Computed values

We ran RPBE on the (101) surface of HfMoSi in Pnma and found that its adsorption energy of whole N2 in RPBE is -1.51 eV.